Computed values

hexagonal Li5BiI2 (space group #194) | r2SCAN+rVV10 | volume of the conventional unit cell (Z = 2) 428.6 Å³
hexagonal Ge3P4 (space group #176) | PBE | volume of the unit cell (14 atoms) 338.6 Å³ | volume per atom 24.19 Å³